{"formula": "orthorhombic perovskite NaZnF3", "xc": "r2SCAN", "unit-cell volume (20 atoms) [Å³]": 231.2, "volume per atom [Å³]": 11.56}
{"formula": "AlGeTe3", "sg": "P-31m", "xc": "LDA", "unit-cell volume [Å³]": 286.9, "number of formula units Z": 2}
{"formula": "Ba2PbMoO6", "sg": "No. 36", "xc": "r2SCAN", "unit-cell volume (40 atoms) [Å³]": 848.8}
{"formula": "ordered Cs2Sr2As0.5P0.5Bi", "sg": "No. 107", "xc": "vdW-DF3-opt1", "unit-cell volume [Å³]": 1027, "number of atoms in the cell": 24}